Computed values

TaTiGe (P-62m) / PBEsol+DMFT / γ: 4.407 mJ/(mol K²)
CsZnAmTe3 (Cmcm) / r2SCAN+rVV10 / energy above hull (E_hull): 2 meV/atom / cohesive energy (E_coh): 3.26 eV/atom / DOS(E_F): 0.41 per eV per atom / γ_band: 5.76 mJ/(mol K²) / volumetric mass density: 6.23 g/cm³ / energy of formation including the spin-orbit interaction: -1.166 eV/atom